First-principles data

Q: What does GLLB-SC give for SnGeSi6 in Pmm2, orthorhombic (+3% shear strain between [010] and [001])?
A: The calculated band gap is 0.50 eV.